{"formula": "SnLa2Sb", "sg": "Cmcm, No. 63", "xc": "r2SCAN+rVV10", "g(EF) [per eV per atom]": 0.50}
{"formula": "SrP4", "sg": "P21/c, No. 14", "xc": "r2SCAN+rVV10", "energy offset between the first and second valence bands [eV]": 0.81}
{"formula": "scheelite-type lead molybdate", "case": "(101)-oriented surface", "xc": "r2SCAN meta-GGA", "surface ionization energy [eV]": 6.19}
{"formula": "In3CoLa8", "sg": "P63mc, No. 186", "xc": "r2SCAN meta-GGA", "average volume per atom [Å^3/atom]": 31.3}